IrAsS4 (C2/m), conduction-band electrons
functional: HSE06 with spin–orbit coupling
maximum PF/τ at 300 K: 5.0 ×10¹⁰ W/(m K² s)
maximum PF/τ at 600 K: 16 ×10¹⁰ W/(m K² s)
maximum PF/τ at 900 K: 27 ×10¹⁰ W/(m K² s)

interface between crystalline Nb3Pb and a-Al2O3, with 2 O/nm² at the interface
functional: DFT-r2SCAN
remark: a learned potential made the glass
metal work function after separation from the dielectric: 4.377 eV
rigid work of separation: 1.911 J m⁻²

LuZr3N4 (Pm-3m)
functional: DFT-PBEsol
Poisson's ratio (Hill): 0.224
longitudinal sound velocity vl (polycrystalline): 7.400 km s⁻¹
S-wave velocity of the polycrystalline material: 4.413 km s⁻¹
Debye temperature from elastic wave velocities: 634.6 K

cubic LuMg(111)/trigonal Sc2C(0001) stack
functional: r²SCAN+rVV10
shortest film–substrate distance: 3.11 angstrom
contact potential difference Φ(LuMg) − Φ(Sc2C): -0.43 eV

MgAuAg3 (Cmcm)
functional: EAM (force field)
remark: doubtful: it relaxed to a cell whose proportions differ from the given one's by over 8%
arithmetic mean of the Voigt and Reuss shear moduli: 23.83 GPa
E_Hill: 65.92 GPa
Poisson's ratio (Hill): 0.383
longitudinal sound velocity vl (polycrystalline): 3.516 km s⁻¹
S-wave velocity of the polycrystalline material: 1.530 km s⁻¹
Debye temperature from elastic wave velocities: 197.1 K

Mg2ZnCu2O5 (Imm2)
functional: r²SCAN+rVV10
ΔHf: -1.65 eV per atom

Ba3Ge2B6O16 (P-1)
functional: DFT-r2SCAN
2p orbital population per B atom (occupied states): 1.1
B 2p-band center vs. VBM (occupied states): -5.28 eV
2p orbital population per O atom (occupied states): 5.0
O 2p-band center vs. VBM (occupied states): -2.95 eV

SrMn2C2 (I4/mmm)
functional: DFT-r2SCAN
modulus of rigidity: 65.3 GPa
Young's modulus (Y): 166 GPa
Poisson's ratio: 0.27
volumetric mass density: 5.47 g/cm3
K: 117 GPa
universal anisotropy index A^U: 2.4